Computed values

Calculations on SrPb5Te6 (P-31m, trigonal) with SevenNet-l3i5 (machine-learned potential) yield a transverse elastic wave velocity in the polycrystal of 1.524 km s⁻¹ and a Debye characteristic temperature from elastic data of 153.3 K. With B3LYP, we obtain for AlInGa4P4Sb2 (C2) a transverse elastic wave velocity in the polycrystal of 3.091 km s⁻¹ and a Debye characteristic temperature from elastic data of 348.9 K. Calculations on Ba6S5Te (C2/m, monoclinic) with PBEsol yield a transverse elastic wave velocity in the polycrystal of 2.278 km s⁻¹ and a Debye characteristic temperature from elastic data of 234.4 K. With EAM (force field), we obtain for PdPtNi8 (P4/m) a transverse elastic wave velocity in the polycrystal of 2.508 km s⁻¹ and a Debye characteristic temperature from elastic data of 370.9 K. Calculations on MgCd2ZnS3O (Pm, monoclinic) with MACE-MPA-0 (machine-learned potential) yield a transverse elastic wave velocity in the polycrystal of 2.178 km s⁻¹ and a Debye characteristic temperature from elastic data of 263.9 K. With r2SCAN, we obtain for CsAsH (C2/m) a transverse elastic wave velocity in the polycrystal of 1.262 km s⁻¹ and a Debye characteristic temperature from elastic data of 134.9 K. With PET-OMat-S (machine-learned potential), we obtain for Pd3PtAu2In6 (Immm, orthorhombic) a transverse elastic wave velocity in the polycrystal of 1.335 km s⁻¹ and a Debye characteristic temperature from elastic data of 168.6 K. With r2SCAN, we obtain for KTaO3 (R-3, rhombohedral) a transverse elastic wave velocity in the polycrystal of 2.520 km s⁻¹ and a Debye characteristic temperature from elastic data of 338.1 K. In experiments on KTaO3 (cubic perovskite, Pm-3m), the Debye temperature is 594 K (from elastic constants). With PBEsol, we obtain for Mn2AlSi2 (P-3m1) (remark: not the ground state) a transverse elastic wave velocity in the polycrystal of 3.125 km s⁻¹ and a Debye characteristic temperature from elastic data of 440.9 K. With MACE-MPA-0 (machine-learned potential), we obtain for MnWPt10 (C2/m, monoclinic) (remark: not the ground state) a transverse elastic wave velocity in the polycrystal of 2.059 km s⁻¹ and a Debye characteristic temperature from elastic data of 276.5 K.